First-principles data

* MgPb2Sn2Se5 (R3m): r2SCAN unit-cell volume (hexagonal axes, 30 atoms) 806.0 Å³, volume per atom 26.87 Å³
* α-MnTe: r2SCAN unit-cell volume (4 atoms) 97.88 Å³
* YTh2O (P-3m1): r2SCAN unit-cell volume (8 atoms) 212.2 Å³
* L10 FePd (P4/mmm): PBE volume of the unit cell 27.66 Å³, number of formula units Z 1